1. BiSc3Te2 (space group Immm): Eliashberg theory (on r²SCAN's linear response, with PBEsol's spin-orbit correction) Sommerfeld constant from r2SCAN with any spin-orbit coupling correction included 13.02 mJ/(mol K²), anisotropic Eliashberg Tc with the r2SCAN functional (incl. SOC correction, if any) 0.7 K, λ_ep 0.46, superconducting critical temperature T_c from the isotropic Eliashberg equations 0.6 K, defect-free London length λ_L calculated with r2SCAN, including the spin-orbit correction if any 58 nm, clean-limit coherence length 770 nm
2. Sc3Mg2Pd3 (space group P63/mcm): r²SCAN with the coupling to phonons Sommerfeld constant from r2SCAN with any spin-orbit coupling correction included 30.22 mJ/(mol K²)
3. YAuIn2 (space group I4/mmm): Eliashberg theory (on r²SCAN's linear response, with PBEsol's spin-orbit correction) Sommerfeld constant from r2SCAN with any spin-orbit coupling correction included 4.05 mJ/(mol K²), anisotropic Eliashberg Tc with the r2SCAN functional (incl. SOC correction, if any) 0.3 K, λ_ep 0.42, superconducting critical temperature T_c from the isotropic Eliashberg equations 0.2 K, defect-free London length λ_L calculated with r2SCAN, including the spin-orbit correction if any 48 nm, coherence length ξ of the defect-free superconductor from r2SCAN, with any correction for spin-orbit interaction 3468 nm
4. NiBe7 (space group Fm-3m), spin-orbit: if heavy: r²SCAN with the coupling to phonons Sommerfeld constant from r2SCAN with any spin-orbit coupling correction included 5.68 mJ/(mol K²)
5. Zr3CdO (space group Cmcm), spin-orbit: if heavy: r²SCAN with the coupling to phonons Sommerfeld constant from r2SCAN with any spin-orbit coupling correction included 8.92 mJ/(mol K²)